- trigonal GdSiI [P-3m1]: r2SCAN+rVV10 mean Bader basin volume (Gd) 18.2 Å³, mean Bader basin volume (Si) 21.0 Å³, mean Bader basin volume (I) 44.0 Å³
- tetragonal Ga3MgCa [I-4m2], (100) slab, 8.5 Å film: MACE-MPA-0 (machine-learned potential) surface energy 0.8 J/m²
- monoclinic Pb2GeF8 [C2/m]: r2SCAN shifted to the HSE06 gap refractive index at long wavelengths 1.64, electronic permittivity 2.69, refractive index at 589 nm 1.66, birefringence at long wavelengths 0.024, birefringence at 589 nm 0.026, Abbe number 44
- olivine lithium nickel phosphate: optB88-vdW formation energy -2.0 eV per atom
- monoclinic lithium metaarsenate (LiAsO3) [C2/c]: DFT-r2SCAN mean on site force constant (Li) 58 N/m, mean on site force constant (As) 777 N/m, mean on site force constant (O) 285 N/m
- monoclinic C11H8Br2N4 [Cc]: r2SCAN+rVV10 electron effective mass 7.50 electron masses
- monoclinic Sc6SbP2Se3 [C2/m]: DFT-r2SCAN elastic constant (C44) 79.0 GPa, elastic constant (C55) 50.3 GPa, elastic constant (C66) 47.4 GPa, elastic constant (C15) 10.9 GPa, elastic constant (C25) -5.7 GPa, elastic constant (C35) -4.5 GPa
- rhombohedral NiAgS2 [R-3m]: DFT-r2SCAN mean interband ε2 from 800 to 2500 nm 12
- tetragonal Sn2Pt4La [I4/mcm]: DFT-r2SCAN resistivity times mean free path along worst axis 25.7 ×10⁻¹⁶ Ω m²
- monoclinic Ba6S5Te [C2/m]: DFT-r2SCAN static dielectric constant 14
- tetragonal CuZr2Hf [P4/mmm]: DFT-r2SCAN lowest optical phonon at the zone centre (negative if imaginary) 96.49 cm⁻¹
- tetragonal Al4Zn4Mg5 [I4/m]: DFT-r2SCAN absorption of a small sphere in water (400 to 700 nm) 6.1 μm²/μm³, absorption of a small sphere in water (700 to 1350 nm) 1.8 μm²/μm³